Calculated properties

According to r2SCAN+rVV10, alpha-Ti3SiC2 has a cell volume V of 143.3 Å³, a number of atoms in the cell of 12 and a volume per atom of 11.94 Å³.
At the r2SCAN+rVV10 level, SiOCl2 (P-1) shows a conventional cell volume of 356.3 Å³, a number of formula units Z of 4 and a volume per atom of 22.27 Å³.
At the r2SCAN+U level, Hg2Ni3F12 (R-3) shows a unit cell volume (hexagonal axes, Z = 3) of 653.3 Å³.
According to WC, fcc Ta has a volume of the unit cell (4 atoms) of 73.16 Å³.